Simulation summary

According to r2SCAN, Y4C2O (space group Imma) has an incompressibility of 101 GPa.

At the r2SCAN level, GdPt₂Si₂ (space group P4/nmm) (remark: without LO-TO splitting) shows a maximum zone-center phonon frequency (no LO-TO splitting) of 385 cm^-1.

According to r2SCAN, Na2ZnSi2O6 (space group C2/c) has an absolute value of eQV_zz/h at the zinc nucleus of 12.4 MHz, a highest Zn NQR frequency of 3.66 MHz, a silicon electric field gradient (V_zz) of -2.98 ×10²¹ V/m² and an asymmetry parameter of the electric field gradient at Si of 0.59.

At the vdW-DF-cx level, CdSnS2 (space group P4/mmm) shows a mean atomic volume of 21.8 Å³ per atom.

According to r2SCAN, La₂PdAu₃Ga₄ (space group P4̄m2) has an occupation n_5d per Au atom of 9.5, a normalized first moment of the occupied Au 5d projected density of states about E_F of -5.29 eV, an occupation n_4s per Ga atom of 1.2, a normalized first moment of the occupied Ga 4s projected density of states about E_F of -6.58 eV, an occupation n_4p per Ga atom of 2.3 and a normalized first moment of the occupied Ga 4p projected density of states about E_F of -2.99 eV.

According to r2SCAN + spin-orbit coupling, negative charge carriers (e⁻) in Zr₆O₁₁ (space group Pmm2) (remark: The undoped crystal's own electrons and holes change the coefficient by 10 μV/K or more up to 10¹⁸ per cm³ at 600 K and up to 10¹⁹ at 900 K, and the second set's often at heavier doping and lower temperature too. Those values hang on the gap, and on giving electrons and holes the same relaxation time. r2SCAN usually makes a gap too narrow. HSE06 gives these bands a gap of 1.15 eV) has a thermopower at 600 K for a doping level of 1e+18 cm⁻³ of -504 uV/K, a thermopower at 600 K for a doping level of 1e+19 cm⁻³ of -461 uV/K, a thermopower at 600 K for a doping level of 1e+20 cm⁻³ of -266 uV/K and a thermopower at 600 K for a doping level of 1e+21 cm⁻³ of -80 uV/K.

According to PBEsol, SrPt2ZnCd (space group I-4m2) has a min. optical phonon freq. at Γ (imag. as negative) of 65.43 cm^-1, a ρ_ph(300 K) in the ab plane of 16.98 μΩ-cm, a phonon contribution to the c-axis resistivity at room temperature of 9.828 μΩ-cm, an EPC constant λ of 0.302 and a conduction-electron mean free path at room temperature of 11.90 nm.

At the r2SCAN+rVV10 level, non-crystalline Nb₀.₃₃Al₀.₂₉Ti₀.₂Ge₀.₁₈O₂.₀₂ (remark: a learned potential made the glass; this method failed its lab check; its conductivities tend to be low) shows a thermal conductivity at 600 K from Allen-Feldman theory of 1.09 W/(m K).

According to r2SCAN, YNiSb (space group P6₃mc) has a Drude plasma frequency of 1.28 eV, a r.m.s. Fermi speed of 3.52 ×10⁵ m/s, a product of resistivity and mean free path of 131 ×10⁻¹⁶ Ω m², a ħω_p,min of 1.02 eV, a maximum plasma energy ħω_p of 1.40 eV and a product of resistivity and electron mean free path along the most favourable axis of 128 ×10⁻¹⁶ Ω m².

According to r2SCAN shifted to the HSE06 gap, CsCuCdO2 (space group P2/c) has a photon energy at which the direct absorption coefficient reaches 1 μm⁻¹ of 3.24 eV, a calculated absorption onset relative to the band gap of 0.43 eV, a photon energy at which the direct absorption coefficient reaches 10 μm⁻¹ of 3.80 eV, an α_dir(589 nm) of 0.00 per μm and an ideal solar cell efficiency for a 0.5 μm thick absorber with direct absorption only of 2.5 %.

According to HSE06, ordered Ba₀.₅Ca₀.₅Au (space group P4/mmm) has an incompressibility of 39 GPa.

According to HSE06, Zn₂CdS₃ (space group Cmc2₁) has a calculated lowest direct band-gap energy E_dir of 2.863 eV.

At the r2SCAN level, V₄Mo₂Al₃ (space group C2/m) shows an elastic constant C11 of 270 GPa, an elastic constant C12 of 111 GPa, an elastic constant C13 of 67.9 GPa, an elastic constant C22 of 205 GPa, an elastic constant C23 of 110 GPa and an elastic constant C33 of 264 GPa.

At the r2SCAN level, TiMo₅Ga₂ (space group P4̄m2) shows an incompressibility of 222 GPa.

According to r2SCAN, Ti₂WMoC₃ (space group Cm) has a mean atoms-in-molecules (AIM) basin volume for Ti of 8.4 Å3, a mean atoms-in-molecules (AIM) basin volume for W of 15.3 Å3, a mean atoms-in-molecules (AIM) basin volume for Mo of 14.5 Å3 and a mean atoms-in-molecules (AIM) basin volume for C of 10.8 Å3.

According to strained cells' stresses (r2SCAN+rVV10), Mg3Sb2 (space group P213) (temperature: 300, bands: hse06, carriers: electrons, doping: 19) has a longitudinal modulus C_L as entered in AMSET of 70 GPa.

According to r2SCAN, ordered LiMgRhIn₀.₅Ga₀.₅ (space group P4̄m2) has a mean Bader charge on lithium atoms of 0.84 e, a mean Bader charge on magnesium atoms of 1.52 e, a mean Bader charge on rhodium atoms of -2.01 e, a mean Bader charge on indium atoms of -0.39 e and a mean Bader charge on gallium atoms of -0.31 e.

At the r2SCAN level, CaAuZn₁₁ (space group C2/m) shows a DOS(E_F) (with SOC) of 0.34 per eV per atom.

At the LDA level, LaZrCo₂ (space group P4/mmm) shows a calculated band-gap energy of 0.00 eV.

According to r2SCAN+rVV10, SrMgSb₂ (space group Pnma) (remark: metallic, and in good metals electrons carry most of the heat) has a ratio of bulk modulus to shear modulus of 1.36, a longitudinal speed of sound of 3.90 km/s, a shear wave velocity of 2.37 km/s, an average sound velocity of 2.62 km/s, a Θ_D of 252 K and a minimal lattice thermal conductivity (k_min) of 0.50 W/(m K).

At the r2SCAN level, La₂ScInO₆ (space group P2₁/c) shows an E_above_hull of 0.0 meV/atom, a cohesion energy of 6.45 eV atom⁻¹ and a calculated density of 6.47 g/cc.

At the r2SCAN level, SrPd₂Al₅ (space group Immm) shows an E_f of -0.66 eV atom⁻¹.

According to r2SCAN+rVV10, Fm-3m Al(100) on P42/mnm IrO2(110) has an interfacial work of separation of 3.77 J m⁻², a shortest interatomic distance across the interface of 1.78 angstrom and a CPD of -1.63 eV.

At the r2SCAN level, FeTiTe (space group F4̄3m) (remark: signs depend on the cell's orientation) shows a piezoelectric stress constant (e14) of 1.81 C/m2.